Compound; Functional; Interface energy [J/m²]
Si(110)–Zr2Si interface, with segregated Sn; DFT (r2SCAN); 0.79
Ga2AsP(001)–Os interface; DFT (r2SCAN); 2.00
4H-SiC(0001)–Na interface; DFT (r2SCAN); 1.96
ZnO(10-10)–Pd interface; DFT (r2SCAN); 1.45
AlAs(001)–Sn interface; DFT (r2SCAN); 0.532
H-terminated diamond(100)–Nb3Ga2 interface; DFT (r2SCAN); 2.20
c-BN(001)–ErSi interface; DFT (r2SCAN); 3.30
SiGe(100)–Mo interface; DFT (r2SCAN); 1.03
InGaAs2(110)–C49-TiSi2 interface; DFT (r2SCAN); 0.51
ZnO(0001)–PtIn2 interface; DFT (r2SCAN); 1.23
β-Ga2O3(100)–CaGe interface; DFT (r2SCAN); -2.67